Simulation summary

crystal & symmetry & functional & plasma frequency [eV] & rms Fermi velocity [×10⁵ m/s] & resistivity times mean free path [×10⁻¹⁶ Ω m²] & lowest plasma frequency [eV] & highest plasma frequency [eV] & resistivity times mean free path along best axis [×10⁻¹⁶ Ω m²] \\
\hline
AgMg$_2$ & P-62m & DFT (r2SCAN) & 6.22 & 9.68 & 13.1 & 5.56 & 6.53 & 12.5 \\